{"compound": "gadolinium oxide hydroxide", "space_group": "#11", "method": "r2SCAN", "effective mass of electrons [m_0]": 0.65}
{"compound": "La4IrSn3", "space_group": "#25", "method": "r2SCAN", "formation energy [eV per atom]": -0.82}
{"compound": "HfV8W3", "space_group": "#156", "method": "LDA", "computed energy gap [eV]": 0.00}
{"compound": "U4Ru7B6", "space_group": "#229", "method": "r2SCAN", "highest magnetic moment on any atom [μB]": 0.81, "μ0M [T]": 0.14, "magnitude of the spin polarization at the Fermi level [%]": 17, "energy by which FM order is favored over the best competing order [meV per magnetic atom]": 30}
{"compound": "Hf2NbAl", "space_group": "#63", "system": "-2% uniaxial strain along [001]", "method": "r2SCAN", "near-Fermi-level density of states (DOS, window half-width ≈ 0.2 eV) [states/eV per atom]": 0.766, "E_strained − E_unstrained [meV per atom]": 4.084, "applied uniaxial stress (σ > 0 for tension) [GPa]": -3.209}
{"compound": "La2SeF4", "space_group": "#166", "method": "r2SCAN", "bulk modulus B0 [GPa]": 99}
{"compound": "PaOS", "space_group": "#129", "method": "r2SCAN", "ab-plane effective electron mass [m_0]": 4.4, "conduction-band effective mass along c [m_0]": 9.1}
{"compound": "Ta2Ge", "space_group": "#140", "method": "r2SCAN", "Fermi-level DOS including spin-orbit effects [per eV per atom]": 0.49}
{"compound": "CaYCu2Ge2", "space_group": "#164", "method": "r2SCAN", "3d-projected local density of states at the Fermi level per eV per calcium atom": 0.20, "4d-projected local density of states at the Fermi level per eV per yttrium atom": 0.33, "3d-projected local density of states at the Fermi level per eV per copper atom": 0.13, "4s-projected local density of states at the Fermi level per eV per germanium atom": 0.011, "4p-projected local density of states at the Fermi level per eV per germanium atom": 0.57}
{"compound": "Ti4InSiC2", "space_group": "#187", "method": "r2SCAN", "cell volume per atom [Å³/atom]": 13.9}
{"compound": "Ag5Zn2Ga4", "space_group": "#12", "method": "r2SCAN", "interband imaginary permittivity ε″ at 0.5 eV": 129, "interband imaginary permittivity ε″ at 0.75 eV": 80, "interband imaginary permittivity ε″ at 1 eV": 58, "interband imaginary permittivity ε″ at 1.25 eV": 41, "interband imaginary permittivity ε″ at 1.5 eV": 35, "interband imaginary permittivity ε″ at 2 eV": 26}
{"compound": "AgScO2(0001) with a Ta2O5(100) overlayer", "method": "r2SCAN+rVV10 with HSE06 band edges", "valence band offset ΔEv (positive if lower in the substrate) [eV]": -3.94, "conduction band offset ΔEc (positive if lower in the substrate) [eV]": -2.78}
{"compound": "film of Ir(111) on ZnF2(110)", "method": "r2SCAN+rVV10", "remark": "this method failed a lab check: a work of adhesion's change between two substrates", "separation work [J m⁻²]": 0.72, "adhesion work (no more than twice the surface energy of the metal) [J m⁻²]": 0.72, "equilibrium contact angle [°]": 139}
{"compound": "triclinic disilver dimolybdate", "system": "electrons", "method": "HSE06 + spin-orbit coupling", "maximum S²σ/τ at 300 K [×10¹⁰ W/(m K² s)]": 10, "maximum S²σ/τ at 600 K [×10¹⁰ W/(m K² s)]": 19, "maximum S²σ/τ at 900 K [×10¹⁰ W/(m K² s)]": 20}
{"compound": "Sc3AsTe3", "space_group": "P21/m", "method": "r2SCAN", "a-axis lattice constant [Å]": 8.200, "lattice parameter b [Å]": 4.037, "lattice constant c [Å]": 11.45, "density ρ [g/cc]": 5.190, "average distance from each atom to its closest neighbor [Å]": 2.821, "β angle of the conventional unit cell [°]": 90.04}
{"compound": "lithium titanium oxyphosphate", "space_group": "#62", "method": "r2SCAN", "valence-band separation Ev1 − Ev2 [eV]": 0.00}
{"compound": "Be4O3(SeO4)", "space_group": "#1", "method": "r2SCAN", "net spin moment [μB/atom]": 0.00}
{"compound": "ordered AlAs0.5P0.5", "space_group": "#122", "method": "r2SCAN", "remark": "signs depend on the cell's orientation", "piezoelectric modulus d14 [pC/N]": 0.5, "piezoelectric modulus d36 [pC/N]": 0.5}
{"compound": "UHO", "space_group": "#216", "method": "r2SCAN", "interband imaginary permittivity ε″ at 0.5 eV": 25, "interband imaginary permittivity ε″ at 0.75 eV": 21, "interband imaginary permittivity ε″ at 1 eV": 16, "interband imaginary permittivity ε″ at 1.25 eV": 9.7, "interband imaginary permittivity ε″ at 1.5 eV": 6.6, "interband imaginary permittivity ε″ at 2 eV": 3.8}
{"compound": "VCo2Rh", "space_group": "#123", "method": "r2SCAN", "reflectivity at 450 nm [%]": 69, "reflectivity at 550 nm [%]": 69, "reflectivity at 633 nm [%]": 67, "reflectivity at 650 nm [%]": 67}
{"compound": "KSmB12", "space_group": "#225", "system": "(100) surface", "method": "r2SCAN", "surface energy per unit area [J m⁻²]": 2.56}
{"compound": "MgCoTi(PO4)3", "space_group": "#161", "method": "r2SCAN+U", "formation energy [eV per atom]": -2.55}
{"compound": "kyanite (Al2SiO5)", "system": "at 600 K", "method": "r2SCAN", "lattice thermal conductivity along the a axis [W/m-K]": 11, "lattice thermal conductivity along [010] [W/m-K]": 9.9, "κph ∥ c [W/m-K]": 11}
{"compound": "Fm-3m Ag(111) on I4/mmm Y2BiO2(103)", "method": "r2SCAN+rVV10", "ideal work of separation (W_sep) [J m⁻²]": 1.25, "smallest cross-interface atomic separation [Å]": 2.44, "work function of the film minus that of the substrate [eV]": 0.703}
{"compound": "YCu2O4", "space_group": "#88", "method": "r2SCAN", "m*_DOS (electrons) [m_0]": 1.6, "effective density of states in the conduction band at 300 K [cm⁻³]": 5e+19, "energy distance to the next-lowest conduction band with the same spin orientation [eV]": 0.49, "effective mass of holes [m_0]": 5.3, "effective hole mass for density of states calculations [m_0]": 7.7, "effective density of states at the valence band edge at 300 K [cm⁻³]": 5.3e+20}
{"compound": "Rb2Zn2OSeS", "space_group": "Cm", "method": "PBEsol", "formation energy [eV per atom]": -1.14}
{"compound": "ScAsO3", "space_group": "#160", "method": "r2SCAN", "net spin moment [μB/atom]": 0.00}
{"compound": "Ba2Ca", "space_group": "#166", "method": "r2SCAN", "volume-specific absorption cross-section σ_abs/V of a small sphere in H₂O (400–700 nm) [μm²/μm³]": 53, "volume-specific absorption cross-section σ_abs/V of a small sphere in H₂O (700–1350 nm) [μm²/μm³]": 7.5}
{"compound": "RbCuMnTe2", "space_group": "#119", "system": "at 300 K", "method": "r2SCAN+rVV10", "50% quantile of the κL-weighted phonon frequency distribution [cm⁻¹]": 32, "90% quantile of the κL-weighted phonon frequency distribution [cm⁻¹]": 66}
{"compound": "Sr3AlO", "space_group": "#221", "method": "LDA", "near-Fermi-level density of states (DOS, window half-width ≈ 0.2 eV) [states/eV per atom]": 1.032, "modulus of rigidity (Hill average) [GPa]": 22.41, "Hill-averaged Young's modulus [GPa]": 58.12, "C11 [GPa]": 64.06, "C12 [GPa]": 39.45, "C44 [GPa]": 33.45}
{"compound": "cubic cadmium(II) selenide", "space_group": "#216", "system": "+2% uniaxial strain along [110], other dimensions held", "method": "r2SCAN", "average distance from each atom to its closest neighbor [Å]": 2.672, "min. Cd–1NN distance [Å]": 2.672, "longest Cd–X distance (X = first-shell neighbor) [Å]": 2.680}
{"compound": "La6AsP4Bi", "space_group": "C2/m", "method": "r2SCAN", "cell volume per atom [Å³/atom]": 29.6}